Crystal; Space group; Theory; Energy of the lowest bright exciton [eV]
C10H14O4Pt; P-1, No. 2; HSE06+BSE; 2.910